{"formula": "Ba3Y2O6", "sg": "I4/mmm", "case": "Y on Ba's site, site 2a at 0 0 0, in the growth that favours it most", "xc": "r2SCAN with HSE06 band edges", "remark": "further charges may be stable", "formation energy with Fermi level at valence band top (charge +1) [eV]": -2.99}